Calculated properties

With r²SCAN+rVV10, we obtain for C16H13NO5 (space group P-1, No. 2) a nitrogen electric field gradient (V_zz) of -2.25 ×10²¹ V/m², an asymmetry parameter of the electric field gradient at N of 0.11, a modulus of the nitrogen nuclear quadrupole coupling e²Qq/h of 1.11 MHz and a highest ν_NQR(N) of 0.867 MHz.

Calculations on Cr2GaC (space group P63/mmc) with r2SCAN meta-GGA yield a one-dimensional rms displacement of Cr atoms at 298 K of 0.061 Å, a one-dimensional rms displacement of Ga atoms at 298 K of 0.084 Å and a one-dimensional rms displacement of C atoms at 298 K of 0.066 Å.